Simulation summary

LaHBrI (R3m), under 2 GPa; rVV10; volume: 26 Å³ per atom
WIn2CsF8 (P-1); r2SCAN+U shifted to the HSE06 gap; refractive index at long wavelengths: 2.65; electronic permittivity: 7.03; refractive index at 589 nm: 1.49; birefringence at long wavelengths: 2.240; birefringence at 589 nm: 1.013; onset of direct absorption at 1 per μm: 0.87 eV